Calculated properties

- tetragonal Mg₂SiS₄ [I4̄]: DFT-PBE volume of the unit cell (14 atoms) 318.8 Å³
- tetragonal Au₂MnSnS₄ [I4̄2m]: MACE-MPA-0 (machine-learned potential) unit cell volume 366.6 Å³, number of atoms in the cell 16
- trigonal Hg₂Zn₂SeTe₃ [P3m1]: DFT-PBEsol unit cell volume (8 atoms) 238.1 Å³, volume per atom 29.76 Å³
- orthorhombic ZrW [Imma]: DFT (r2SCAN) volume of the unit cell (Z = 4) 152.6 Å³